First-principles data

- SrMnTeO6 [P312]: PBEsol (remark: other calculations of this phase find no net moment) magnetic moment 3.00 μB/formula unit
- CoNi3Al4 [Im-3m]: r²SCAN magnetic moment per formula unit 1.53 μB
- Rb2CuAlSb2 [Pmmn]: r²SCAN+rVV10 magnetic moment 0.00 μB/formula unit
- Co3Cd3Al7 [P63/mmc]: PBE (remark: another spin order may be lower) magnetic moment 0.74 μB/formula unit
- CoAgCu6 [P2/m]: HSE12s (remark: another spin order may be lower) net magnetic moment 2.02 μB/formula unit
- Ti3VSe3Te5 [P3m1]: rev-vdW-DF2 (remark: another spin order may be lower) magnetic moment 0.80 μB per formula unit
- MnCdSeTe [P3m1]: PBE (remark: another spin order may be lower) magnetic moment 4.88 μB per formula unit
- AlTi3S6 [P-1]: r²SCAN total spin moment 0.00 μB per formula unit
- CsI2Cl5 [P21]: r²SCAN+rVV10 magnetic moment per formula unit 0.00 μB
- Ta5PtB2 [I4/mcm]: PBE total spin moment 0.00 μB per formula unit
- Cd6TiO8 [Fm-3m]: HSE06 net magnetic moment 0.00 μB/formula unit
- Rb2GeCl2F4 [I4/mmm]: r²SCAN magnetic moment per formula unit 0.00 μB